* AsSb$_3$STe$_5$ (R3m, rhombohedral): LDA unit cell volume (hexagonal axes, Z = 3) 847.7 Å³
* Zr$_3$Pd$_2$Zn (P4mm, tetragonal): r2SCAN unit-cell volume (6 atoms) 111.1 Å³, volume per atom 18.52 Å³
* BaPbMgO$_2$Br$_2$ (Cm, monoclinic): r²SCAN+rVV10 cell volume V (14 atoms) 318.5 Å³
* Cd$_2$BeS$_2$Te (P3m1, trigonal): PET-OMAD-S (machine-learned potential) cell volume V (Z = 1) 143.1 Å³
* Zr5VC6 (C2/m): PET-OMat-S (machine-learned potential) conventional cell volume 297.2 Å³, number of atoms in the cell 24, volume per atom 12.38 Å³
* Na$_2$B$_8$O$_{13}$ (P2$_1$/c, monoclinic): LDA unit cell volume 912.6 Å³, number of formula units Z 4
* GeHgSeTe (P-6m2, hexagonal): optB88-vdW unit cell volume 288.3 Å³, number of formula units Z 2
* Pd$_9$In$_2$Sn (P-3m1, trigonal): PET-OMat-S (machine-learned potential) cell volume 197.5 Å³, number of atoms in the cell 12